Simulation summary

* Na₃TbTl₄ (R32): r2SCAN meta-GGA energy above competing phases -7 meV/atom, states at Fermi level 0.42 per eV per atom
* HfZrO4 (I-4m2): r2SCAN meta-GGA energy above competing phases 41 meV/atom
* LiFeCoGe (F4̄3m): r2SCAN meta-GGA energy above competing phases 105 meV/atom, states at Fermi level 0.16 per eV per atom
* LiMgNiH₆ (F4̄3m): r2SCAN meta-GGA energy above competing phases 42 meV/atom